DFT results

| crystal | space group | theory | remark | result |
|---|---|---|---|---|
| CH6F6N3Bi | R-3m | rVV10 | - | volume of the unit cell (hexagonal axes, 102 atoms) 1063 Å³ |
| Rh$_4$NiCu | P3m1 | SCAN | doubtful: the cell isn't fully relaxed | conventional cell volume (Z = 1) 77.59 Å³ |
| RbLa2TlSe4 | P-6m2 | PET-OMAD-S (machine-learned potential) | - | volume of the conventional unit cell (Z = 1) 254.8 Å³; volume per atom 31.84 Å³ |
| CsRbS | R$\bar{3}$m | DFT (PBEsol) | - | conventional cell volume (hexagonal axes) 727.1 Å³; number of atoms in the cell 18 |
| CsPbSiO$_3$F | P$\bar{6}$m2 | HSE06 hybrid DFT | - | unit cell volume 143.7 Å³; number of atoms in the cell 7 |
| Sr$_4$Pd$_4$Au$_4$As$_4$Bi$_3$Sb | I4mm | SevenNet-0 (machine-learned potential) | - | cell volume V (Z = 2) 989.3 Å³; volume per atom 24.73 Å³ |
| Zn$_2$Cd$_2$Se$_2$STe | Pmm2 | DFT (PBE) | - | volume of the conventional unit cell (8 atoms) 216.3 Å³ |
| cubic Cu$_3$N | - | HSEsol | - | unit cell volume (4 atoms) 53.67 Å³; volume per atom 13.42 Å³ |
| PtIr$_2$Cu | P4/mmm | DFT-LDA | - | unit cell volume (4 atoms) 53.58 Å³ |
| ordered Mg$_{0.25}$Cd$_{0.75}$I$_2$ | P6$_3$mc | HSE06+D3 | - | unit cell volume (24 atoms) 809.3 Å³; volume per atom 33.72 Å³ |
| Sn$_6$Ge$_5$Pb | P3m1 | GFN1-xTB (tight binding) | - | volume of the conventional unit cell (12 atoms) 362.8 Å³ |
| CsCuSiTe2S | C2221 | r2SCAN+rVV10 | - | unit cell volume (Z = 4) 739.9 Å³; volume per atom 30.83 Å³ |